First-principles data

Task: estimate the PET-OMAD-S (machine-learned potential) result for ScBiS2 (C2/c).
Answer: volume of the conventional unit cell 381.2 Å³ and number of formula units Z 4